Calculated properties

r²SCAN with HSE06 band edges gives F_S in In2Cu2TeS3 (C2) (Wyckoff position 4c at (0.25, 0.73, 0.73)) (remark: further charges may be stable) a charge-state transition level (1+/1−) referenced to the VBM of 0.94 eV and a charge-state transition level (1+/1−) under the CBM of 0.10 eV.
r²SCAN+rVV10 with HSE06 band edges predicts that Ba_K in K3OI (Pm-3m) (remark: further charges may be stable) has a charge-state transition level (1+/0) referenced to the VBM of 2.30 eV and a charge-state transition level (1+/0) under the CBM of 0.08 eV.